At the r2SCAN+U level, Na₄NiF₆ (sodium nickel fluoride) in R3̄c shows a m_e* in the ab plane of 26 m₀ and an effective electron mass in the c direction of 18 m₀.
According to r2SCAN+U, Cu₃Ir₄O₁₂ (copper iridium oxide) in Im3̄ has an interband ε_2 at 3 eV of 5.2 and an interband ε_2 at 5 eV of 5.1.
According to r2SCAN+rVV10 with HSE06 band edges, the AlSb(100)/BiOF(001) heterojunction, coincidence cell 2 has a valence-band offset (AlSb minus BiOF) of 4.22 eV and a conduction-band offset (AlSb minus BiOF) of 1.57 eV.
At the HSE06 level, Cs4La3PuO8 in R-3m shows a calculated bandgap of 1.50 eV.
According to r2SCAN, CuAsSe in Pnma has a K_0 of 68 GPa.
According to r2SCAN with spin–orbit coupling, mobile holes (h⁺) in MgCd₂ZnO₄ (magnesium cadmium zinc oxide) in Imma (remark: The undoped crystal's own electrons and holes change the coefficient by 10 μV/K or more up to 10¹⁸ per cm³ at 900 K, and the second set's often at heavier doping and lower temperature too. Those values hang on the gap, and on giving electrons and holes the same relaxation time. r2SCAN usually makes a gap too narrow. HSE06 gives these bands a gap of 1.92 eV) has a Seebeck coefficient at 900 K and a carrier concentration of 1e+18 cm⁻³ of 570 μV K⁻¹, a Seebeck coefficient at 900 K and a carrier concentration of 1e+19 cm⁻³ of 629 μV K⁻¹, a Seebeck coefficient at 900 K and a carrier concentration of 1e+20 cm⁻³ of 434 μV K⁻¹ and a Seebeck coefficient at 900 K and a carrier concentration of 1e+21 cm⁻³ of 238 μV K⁻¹.
According to r2SCAN+rVV10 with HSE06 band edges, the AgBr(100)/CaSe(100) heterojunction has a valence-band offset (AgBr minus CaSe) of -0.153 eV and a conduction-band offset (AgBr minus CaSe) of -1.06 eV.
According to HISS, the (010) surface of La2WN4 in Fddd (5.3 Å film) has a calculated minimum vertical band gap of 2.768 eV.
According to HSE06, CuAsTeSe in R3m has a calculated minimum direct energy gap of 0.88 eV, a calculated band gap with SOC of 0.46 eV and a calculated direct band gap with SOC of 0.57 eV.
At the r2SCAN level, Mg migration by the interstitial mechanism in GaSb in F-43m (zinc-blende, charge +2) shows a migration barrier in all three dimensions of 0.66 eV.
At the r2SCAN+rVV10 shifted to the HSE06 gap level, TlSrCl3 in Cmcm shows a n(0) of 1.83, an optical permittivity ε_opt of 3.36, a n at 589 nm of 1.87, a birefringence Δn at long wavelengths of 0.022, a birefringence value (Δn) at λ = 589 nm of 0.024 and an Abbe coefficient of 30.
At the r2SCAN+rVV10 level, MoO(AsF6)F3 in P21/c shows a distance to the convex hull of 0.0 meV/atom, a cohesive energy per atom of 4.11 eV per atom and a ρ of 3.71 g/cm³.
At the HSE06 level, BaRuO4 in I41/a (remark: not the ground state) shows a maximum local spin moment of 1.140 μB.
In the lab, BaSnO3 (Pm-3m) shows a linear thermal expansion coefficient of 9.3 10⁻⁶/K (ceramic, 300 to 1773 K, 95% dense, dilatometry). According to r2SCAN, cubic BaSnO₃ has an average linear coefficient of thermal expansion (CTE) at 100 K of 4.9 ×10⁻⁶ K⁻¹, an average linear coefficient of thermal expansion (CTE) at 200 K of 7.6 ×10⁻⁶ K⁻¹, an average linear coefficient of thermal expansion (CTE) at room temperature of 9.0 ×10⁻⁶ K⁻¹, an average linear coefficient of thermal expansion (CTE) at 400 K of 9.7 ×10⁻⁶ K⁻¹, an average linear coefficient of thermal expansion (CTE) at 500 K of 10.1 ×10⁻⁶ K⁻¹ and an average linear coefficient of thermal expansion (CTE) at 700 K of 10.5 ×10⁻⁶ K⁻¹.
At the r2SCAN+rVV10 level, K₂Nb₃Br₉ (potassium niobium bromide) in C2/m (remark: elastically unstable) shows a stiffness coefficient c11 of 29.6 GPa, a stiffness coefficient c12 of 22.5 GPa, a stiffness coefficient c13 of 9.2 GPa, a stiffness coefficient c22 of 26.6 GPa, a stiffness coefficient c23 of 4.7 GPa and a stiffness coefficient c33 of 35.0 GPa.
At the r2SCAN with HSE06 band edges level, a Tm monovacancy in Tm₂Ti₂O₇ (thulium titanium oxide) in Fd3̄m (in the growth that favours it most) (remark: further charges may be stable) shows a formation energy ΔE_f with the Fermi level at the center of the bandgap of 0.68 eV.
At the r2SCAN with HSE06 band edges level, Cl incorporated on the O sublattice in baryte (BaSO₄) (site 4c at 0.19 0.25 0.55, in the growth that favours it most) shows a charge-state 0 formation energy (E_F at the VB maximum) of 2.11 eV and a charge-state -1 formation energy (E_F at the VB maximum) of 5.87 eV.
According to r2SCAN, HfZr₂Ru₃ intermetallic in P4/mmm has a lowest optical phonon frequency at Γ (imaginary shown as negative) of 80.15 cm-1.
When SiC (3C, F-43m) is measured, the surface electron affinity is 4 eV. According to r2SCAN, 3C-SiC (100) (outermost layer C, subsurface Si, from the bulk band edges) has a surface electron affinity (EA) of 4.13 eV.
According to PBEsol, Zn₂SeTe in P4̄m2 has a total-energy difference E − E_P3m1 of -9.79 meV/atom.
According to r2SCAN, MgSeO₄ in Pnma has a density of states effective mass for electrons of 0.55 m₀, a conduction band effective density of states N_c at room temperature of 1e+19 per cm³, a spacing of the two lowest CBs of 1.14 eV, a m_h* of 2.7 m₀, a hole DOS effective mass of 4.5 m₀ and a valence band effective density of states N_v at room temperature of 2.4e+20 per cm³.
According to r2SCAN, Zr8Bi in I4/mmm has a ΔH_f of -0.10 eV per atom.
At the r2SCAN level, AgAu₄AlSn₂ intermetallic in Pmm2 shows a volume per atom of 19.6 Å^3/atom.
According to r2SCAN+rVV10, PbTe(100) covered by BaS(100) has a work of separation (WoS) of 0.70 J m-2, a minimum interfacial distance of 3.14 angstrom and a dipole-induced potential shift at the interface of -1.56 eV.